Computed values

## α-In$_{2}$Se$_{3}$ monolayer (tetrahedral In down) supported on CoSi$_{2}$(111)
r2SCAN+rVV10 results
unrelaxed W$_{sep}$: 0.313 J/m^2
out-of-plane spacing between the 2D layer and the electrode: 3.11 Å
work function Φ of the contact: 5.09 eV
vacuum level shift on adding the 2D layer: 0.907 eV

## WS$_{2}$ monolayer supported on Rh(110)
r2SCAN+rVV10 results
unrelaxed W$_{sep}$: 1.81 J/m^2
out-of-plane spacing between the 2D layer and the electrode: 2.15 Å
work function Φ of the contact: 4.47 eV

## WSe$_{2}$ monolayer supported on Al(111)
r2SCAN+rVV10 results
unrelaxed W$_{sep}$: 0.363 J/m^2
out-of-plane spacing between the 2D layer and the electrode: 3.425 Å
work function Φ of the contact: 4.134 eV
vacuum level shift on adding the 2D layer: 0.022 eV

## monolayer GaSe on Ta(110)
r2SCAN+rVV10 results
remark: the sheet didn't stay whole
unrelaxed W$_{sep}$: 4.773 J/m^2
out-of-plane spacing between the 2D layer and the electrode: 1.92 Å
work function Φ of the contact: 4.976 eV
vacuum level shift on adding the 2D layer: 0.095 eV

## MoSSe monolayer (S side down) supported on RhTe$_{2}$
r2SCAN+rVV10 results
unrelaxed W$_{sep}$: 0.322 J/m^2
out-of-plane spacing between the 2D layer and the electrode: 3.29 Å
work function Φ of the contact: 5.20 eV
vacuum level shift on adding the 2D layer: -0.913 eV

## ZrSe$_{2}$ monolayer supported on HfSiS
r2SCAN+rVV10 results
unrelaxed W$_{sep}$: 0.274 J/m^2
out-of-plane spacing between the 2D layer and the electrode: 3.283 Å
work function Φ of the contact: 4.736 eV
vacuum level shift on adding the 2D layer: 0.461 eV

## WSe$_{2}$ monolayer supported on graphite
r2SCAN+rVV10 results
unrelaxed W$_{sep}$: 0.333 J/m^2
out-of-plane spacing between the 2D layer and the electrode: 3.54 Å
work function Φ of the contact: 4.30 eV
vacuum level shift on adding the 2D layer: 0.207 eV

## WSSe monolayer (Se side down) supported on Pd(111)
r2SCAN+rVV10 results
unrelaxed W$_{sep}$: 1.168 J/m^2
out-of-plane spacing between the 2D layer and the electrode: 2.438 Å
work function Φ of the contact: 5.285 eV
vacuum level shift on adding the 2D layer: -0.045 eV